Simulation summary

At the PBEsol with spin–orbit coupling level, platinum silicide (PtSi) [#63] shows a ρ (I ∥ a) at 300 K of 23 micro-ohm cm, a ρb(300 K) of 47 micro-ohm cm and a resistivity ρc at T = 300 K of 19 micro-ohm cm. In the lab, PtSi (Pnma) shows a resistivity of 35 μΩ cm and a resistivity of 30 μΩ cm.